[r2SCAN] CaLaN4 in I41/amd, tetragonal: conventional cell volume = 329.3 Å³, number of atoms in the cell = 24
[PBEsol] Nb4InZnC2 in P-6m2: unit cell volume (Z = 1) = 119.0 Å³, volume per atom = 14.87 Å³
[PBEsol] RuC2 in Pmmn: unit cell volume (Z = 2) = 55.33 Å³
[r2SCAN+D4] bismuth triselenide in P21/c, monoclinic: volume of the conventional unit cell = 576.2 Å³, number of atoms in the cell = 20
[r2SCAN] Ti4GeC2As in P-6m2, hexagonal: cell volume V = 106.4 Å³, number of formula units Z = 1
[r2SCAN+SOC] Y2SnC in P63/mmc, hexagonal: volume of the unit cell = 180.0 Å³, number of atoms in the cell = 8
[r2SCAN] Sc6P2N in P21/c, monoclinic: volume of the conventional unit cell = 326.7 Å³, number of atoms in the cell = 18, volume per atom = 18.15 Å³
[r2SCAN+D4] zirconium(II) chloride in P3m1, trigonal: volume of the unit cell (15 atoms) = 325.1 Å³
[PBE+D3(BJ)] Re2SSe3 in P-6m2, hexagonal: unit-cell volume = 220.2 Å³, number of atoms in the cell = 12
[r2SCAN+rVV10] PdCd4 in I4/m, tetragonal: cell volume = 186.4 Å³, number of atoms in the cell = 10, volume per atom = 18.64 Å³
[PBEsol] Ga2AlPSb2 in Imm2, orthorhombic: unit cell volume = 307.7 Å³, number of atoms in the cell = 12
[MS-PBEl] MnSi2 in P6422: volume of the conventional unit cell (Z = 3) = 104.0 Å³, volume per atom = 11.56 Å³
[r2SCAN] PtRhF6 in C2, monoclinic: cell volume V (16 atoms) = 195.4 Å³, volume per atom = 12.21 Å³
[r2SCAN+rVV10] InGaBi in I4mm, tetragonal: cell volume V = 152.0 Å³, number of formula units Z = 2
[r2SCAN] KMg2In4 in P4/mmm, tetragonal: cell volume = 207.6 Å³, number of atoms in the cell = 7
[r2SCAN] ScZr2C2N in Immm, orthorhombic: conventional cell volume = 151.1 Å³, number of atoms in the cell = 12